{"formula": "zinc-blende AlAs", "sg": "F-43m", "xc": "PBEsol+D3(BJ)-ATM", "unit-cell volume [Å³]": 178.4, "number of atoms in the cell": 8}